Simulation summary

When TaVO5 (Cmmm) is calculated with CHGNet 0.3.0 (machine-learned potential), the volume of the conventional unit cell is 497.1 Å³ and the number of formula units Z is 4.
When rutile NbO2 (P42/mnm) is calculated with DFT (PBE), the volume of the conventional unit cell (Z = 2) is 72.03 Å³ and the volume per atom is 12.01 Å³.
We ran DFT (r2SCAN) on Sc5Al2Bi (#140) and found that its volume of the conventional unit cell (32 atoms) is 716.5 Å³.
When BiAlO3 (#54) is calculated with DFT (PBEsol), the volume of the conventional unit cell (20 atoms) is 264.8 Å³.
When Ba2SrAu2Zn2As4 (C2/m) is calculated with PET-MAD-S 1.6+D3(BJ) (machine-learned potential), the volume of the conventional unit cell (44 atoms) is 1101 Å³.
We ran DFT (PBEsol) on Ba2SrCoSe6 (#225) and found that its volume of the conventional unit cell is 1089 Å³ and its number of atoms in the cell is 40.
When Cu2CrS4 (#111) is calculated with r2SCAN+rVV10, the volume of the conventional unit cell is 138.9 Å³ and the number of atoms in the cell is 7.
When LiCoAs (#129) is calculated with r2SCAN+rVV10, the volume of the conventional unit cell (6 atoms) is 82.92 Å³.
When Nb3Pd (#223) is calculated with DFT (r2SCAN), the volume of the conventional unit cell (Z = 2) is 138.3 Å³.
We ran DFT (r2SCAN) on Mo3Co2Ni (P-6m2) and found that its volume of the conventional unit cell (Z = 1) is 78.79 Å³.
We ran DFT (r2SCAN) on Y5RhS4 (I4/mmm) and found that its volume of the conventional unit cell (Z = 2) is 432.6 Å³.
We ran MACE-MPA-0 (machine-learned potential) on AgCuBi2 (#71) and found that its volume of the conventional unit cell is 196.0 Å³, its number of formula units Z is 2 and its volume per atom is 24.50 Å³.
When Zn2GaPN4 (#82) is calculated with optPBE-vdW, the volume of the conventional unit cell is 176.1 Å³ and the number of formula units Z is 2.
When LuW3C (P4/mmm) is calculated with DFT (r2SCAN), the volume of the conventional unit cell (5 atoms) is 77.10 Å³ and the volume per atom is 15.42 Å³.
We ran r2SCAN+rVV10 on Cs4ZnSb2 (#166) and found that its volume of the conventional unit cell (hexagonal axes) is 1080 Å³ and its number of formula units Z is 3.
When Ag2Li2TiS4 (#121) is calculated with DFT (PBEsol), the volume of the conventional unit cell (18 atoms) is 363.4 Å³ and the volume per atom is 20.19 Å³.
We ran vdW-DF-cx on Cu2NiSn (#225) and found that its volume of the conventional unit cell is 215.5 Å³ and its number of formula units Z is 4.
We ran DFT (PBEsol) on BaPdAs2 (#63) and found that its volume of the conventional unit cell (Z = 4) is 363.6 Å³.
We ran DFT (r2SCAN) on CsRbNbVN4 (F-43m) and found that its volume of the conventional unit cell is 631.4 Å³ and its number of atoms in the cell is 32.
We ran PET-MAD-S 1.6 (machine-learned potential) on NbTi3Si2Ge2 (#25) and found that its volume of the conventional unit cell is 125.2 Å³ and its number of formula units Z is 1.
When TaS2 (#14) is calculated with MS0, the volume of the conventional unit cell (Z = 4) is 243.7 Å³ and the volume per atom is 20.31 Å³.
When Tl4GeBi2S (#121) is calculated with DFT-LDA, the volume of the conventional unit cell is 540.1 Å³ and the number of formula units Z is 2.
When alpha-Co is calculated with DFT (r2SCAN), the volume of the conventional unit cell is 21.27 Å³, the number of atoms in the cell is 2 and the volume per atom is 10.64 Å³.
We ran r2SCAN+U+rVV10 on CoSbO2(PO4) (#14) and found that its volume of the conventional unit cell is 400.3 Å³, its number of formula units Z is 4 and its volume per atom is 11.12 Å³.